DFT results

RuIr8 (I4/mmm); GFN1-xTB (tight binding); cell volume 271.7 Å³; number of formula units Z 2
cubic Au1 Pb1 Y1 (F4̄3m, no. 216); MACE-MPA-0 (machine-learned potential); unit-cell volume 323.2 Å³; number of formula units Z 4; volume per atom 26.94 Å³
Zr2Ta2CN (P2/m); SevenNet-0 (machine-learned potential); unit cell volume (Z = 1) 91.42 Å³; volume per atom 15.24 Å³
Sn3Si4C3 (Cm); GGA-PBEsol; conventional cell volume (Z = 2) 325.5 Å³